Task: estimate the r²SCAN+rVV10 result for trigonal V2Sn3S2Se8 (#156).
Answer: conventional cell volume 353.2 Å³, number of atoms in the cell 15 and volume per atom 23.54 Å³

Task: estimate the r²SCAN+D3(BJ) result for monoclinic AuCu2Sn3 (#8).
Answer: unit cell volume (Z = 4) 472.9 Å³ and volume per atom 19.70 Å³

Q: What does HSE12s give for cubic ZnLa3O (#221)?
A: The conventional cell volume (5 atoms) is 128.2 Å³ and the volume per atom is 25.63 Å³.

Q: What does HISS give for Pb2Sn2Se3Te (Cm)?
A: The unit cell volume is 478.4 Å³ and the number of formula units Z is 2.